formula; space group; system; experiment; theory; remark; result
Ba2GdNbO6; I4/m; gap: own; -; Meep, on r2SCAN; -; "mask-induced best-focus difference between two pitches 14.5 nm; image contrast of the mask's dense lines 100 %"
normal spinel SnMg2O4; -; v(Sn)^0 center, μ_Sn at the Sn-rich limit; -; DFT (r2SCAN); -; ΔM_tot 0.0 μ_B
InGd2; No. 194; -; -; DFT (r2SCAN); -; "fractional change in magnetic moment per fractional change in volume 0.03; incompressibility K 53.6 GPa"
MnSrCs2Br6; No. 164; -; -; DFT (r2SCAN); -; "unit-cell edge length a 7.837 Å; c 7.259 Å"
CuScSe2; P3m1; -; CuScSe2 (trigonal, P-3): density = 5.39 g/cm³ (X-ray); DFT (r2SCAN); -; "energy above hull (E_hull) 12 meV per atom; cohesive energy of the solid 4.53 eV per atom; volumetric mass density 5.29 g/cm^3"
CdSr3O4; No. 221; -; -; HSE03; -; calculated minimum direct band gap 1.844 eV
Mn21Nb2B6; No. 225; -; -; DFT (r2SCAN); -; "niobium electric field gradient (Vzz) 1.47 ×10²¹ V/m²; EFG asymmetry parameter η at the Nb site 0.10; Nb quadrupolar coupling constant CQ (absolute value) 11.4 MHz; highest NQR transition frequency for Nb 1.90 MHz; boron electric field gradient (Vzz) 0.46 ×10²¹ V/m²; EFG asymmetry parameter η at the B site 0.28"
CsOH; Pnma; -; -; DFT (r2SCAN); -; calculated E_gap 4.5 eV
K2SeBr2Cl4; No. 139; -; -; r2SCAN+rVV10 shifted to the HSE06 gap; -; "calculated E_onset − Eg 0.49 eV; photon energy hν at the 10 per micron onset of direct absorption 3.11 eV; direct optical absorption coefficient α at λ = 589 nm 0.00 per μm; ideal PCE at 0.5 μm absorber thickness (direct transitions only) 3.4 %"
c-BN (110) with a nickel arsenide overlayer; -; -; -; DFT (r2SCAN); -; interface energy 3.66 J/m²
Ni6ScGe4(20-21) surface; No. 187; -; -; DFT (r2SCAN); -; r2SCAN energy change on adsorption of CO2 without dissociation -1.34 eV
Rh3W(10-11) surface; No. 194; top layer WRh, then 2 Rh; -; DFT (r2SCAN); -; "W surface-atom displacement along the outward normal, referenced to the slab center -0.28 Å; Rh surface-atom displacement along the outward normal, referenced to the slab center -0.09 Å"
GexSn1−xSe (x = 0.104); No. 62; statistically disordered mixed crystal; -; r2SCAN+rVV10; -; "average Ge–Se nearest-neighbor distance 2.58 Å; average Sn–Se nearest-neighbor distance 2.77 Å"
Ni5Sc9Ge8; No. 71; -; -; DFT (r2SCAN); -; g(EF) 0.46 per eV per atom
Mo2NbTa2; No. 12; -; -; DFT (r2SCAN); -; "R(450 nm) 56 %; R(550 nm) 55 %; R(633 nm) 57 %; R(650 nm) 58 %"
AgNaC2; No. 123; -; -; vdW-DF2; -; V/N 20 A^3/atom
ScNiS2; No. 156; -; -; DFT (r2SCAN); -; "free-carrier plasma energy without interband screening 3.08 eV; minimum unscreened plasma energy over polarizations 2.31 eV; lowest plasmon energy 1.22 eV; width of the transparency window above the plasmon 0.17 eV; percentage of solar radiation absorbed by an opaque slab 62 %; visible light transmittance of a 10 nm film 42 %"
V5Ti; No. 2; -; -; DFT (r2SCAN); -; "second-order elastic constant C44 59.2 GPa; second-order elastic constant C55 64.7 GPa; second-order elastic constant C66 50.7 GPa; second-order elastic constant C14 -2.2 GPa; second-order elastic constant C15 1.3 GPa; second-order elastic constant C16 -12.5 GPa"
Al3RhScY2Ge2; No. 38; -; -; DFT (r2SCAN); -; "L* 75; a* coordinate in CIELAB color space 1; b* coordinate in CIELAB colour space -2; chroma C* 2"
C6H15SSb; No. 159; -; -; r2SCAN+rVV10; -; "energy above hull (E_hull) 109 meV per atom; cohesive energy of the solid 3.91 eV per atom; volumetric mass density 1.79 g/cm^3; ΔEf with SOC -0.124 eV per atom"
SnPtMg; No. 62; -; -; DFT (r2SCAN); -; "magnesium electric field gradient (Vzz) 1.77 ×10²¹ V/m²; EFG asymmetry parameter η at the Mg site 0.05; Mg quadrupolar coupling constant CQ (absolute value) 8.53 MHz; highest NQR transition frequency for Mg 2.56 MHz; tin electric field gradient (Vzz) -13.5 ×10²¹ V/m²; EFG asymmetry parameter η at the Sn site 0.55"
Ga4CdSb4S; No. 160; -; -; HSE06 with spin–orbit coupling; -; "σ/τ (undoped, 300 K) 1.5e-05 ×10¹⁸ per Ω m s; σ/τ (undoped, 600 K) 0.0081 ×10¹⁸ per Ω m s; σ/τ (undoped, 900 K) 0.083 ×10¹⁸ per Ω m s"
Rb5O2Cl; I4/mcm; -; -; r2SCAN+rVV10; -; "oxygen electric field gradient (Vzz) 1.79 ×10²¹ V/m²; EFG asymmetry parameter η at the O site 0.73; O quadrupolar coupling constant CQ (absolute value) 1.11 MHz; highest NQR transition frequency for O 0.307 MHz; chlorine electric field gradient (Vzz) -0.75 ×10²¹ V/m²; EFG asymmetry parameter η at the Cl site 0.00"
Li3Cr2TiO6; P-1; -; -; hybrid DFT (HSE06); -; calculated E_gap 2.1 eV
Sb2F7; No. 11; -; -; hybrid DFT (HSE06); -; "calculated minimum direct band gap 5.40 eV; calculated band gap including spin-orbit coupling 5.35 eV; calculated minimum direct band gap with spin-orbit coupling 5.39 eV"
RbCl; P63/mmc; -; RbCl (rocksalt, Fm-3m): bulk modulus = 15.6 GPa (293 K); DFT (r2SCAN); -; K0 16 GPa
MoVSr2O6; No. 67; -; -; r2SCAN+U; -; "strontium electric field gradient (Vzz) -2.20 ×10²¹ V/m²; EFG asymmetry parameter η at the Sr site 0.24; Sr quadrupolar coupling constant CQ (absolute value) 16.2 MHz; highest NQR transition frequency for Sr 2.69 MHz; vanadium electric field gradient (Vzz) 5.81 ×10²¹ V/m²; EFG asymmetry parameter η at the V site 0.05"
Zr18.18Al18.18O63.64 glass; -; P(O) center, site-averaged; -; hybrid DFT (HSE06); "this method failed its lab check; a learned potential made the glass"; "transition level ε(0/+1) measured from the VBM 3.96 eV; transition level ε(0/+1) measured down from the CBM 1.32 eV; transition level ε(-1/0) measured from the VBM 2.89 eV; transition level ε(-1/0) measured down from the CBM 2.38 eV; transition level ε(-1/+1) measured from the VBM 3.42 eV; transition level ε(-1/+1) measured down from the CBM 1.85 eV"
K4B10O19H4; No. 15; O(i) center, growth conditions giving the lowest defect formation energy; -; r2SCAN with HSE06 band edges; -; defect formation energy at mid-gap 1.49 eV
IrScNa2O6; No. 87; -; -; DFT (r2SCAN); -; "D(EF) with spin-orbit interaction 0.42 per eV per atom; cohesive energy Ec including the spin-orbit interaction 4.80 eV per atom"
high-temperature monoclinic BiPO4; -; Zr(Bi) center, growth conditions giving the lowest defect formation energy; -; r2SCAN with HSE06 band edges; -; defect formation energy at mid-gap 0.71 eV
SnHfSr2O6; No. 14; mobile electrons; -; HSE06 with spin–orbit coupling; -; "absolute Seebeck coefficient S(T = 300 K) at doping level N = 1e+18 cm⁻³ -374 μV/K; absolute Seebeck coefficient S(T = 300 K) at doping level N = 1e+19 cm⁻³ -186 μV/K; absolute Seebeck coefficient S(T = 300 K) at doping level N = 1e+20 cm⁻³ -57 μV/K"